Computed values

With r2SCAN, we obtain for La2V2N5 (space group C2/m) an interband imaginary permittivity ε″ at 0.5 eV of 1.1, an interband imaginary permittivity ε″ at 0.75 eV of 6.6, an interband imaginary permittivity ε″ at 1 eV of 6.4, an interband imaginary permittivity ε″ at 1.25 eV of 4.6, an interband imaginary permittivity ε″ at 1.5 eV of 3.7 and an interband imaginary permittivity ε″ at 2 eV of 3.5. With r2SCAN+rVV10, we obtain for Ag2ZnGeTe4 (space group I-4) a κph,a (300 K, r2SCAN BTE) of 1.25 W/m·K, a κph(300 K) parallel to b from the Peierls–Boltzmann equation at the r²SCAN level of 1.25 W/m·K, a c-axis phonon thermal conductivity κph at T = 300 K (Boltzmann transport equation, r²SCAN meta-GGA) of 1.18 W/m·K, a phonon mean free path at 50% cumulative lattice thermal conductivity at 300 K (BTE, r2SCAN) of 44.1 nm, a κL (avg., isotopically pure, 300 K, r2SCAN-BTE) of 1.24 W/m·K and a fractional four-phonon contribution to the inverse lifetime of heat-carrying phonons at 300 K from Boltzmann transport theory at the r2SCAN level of 27.5 %.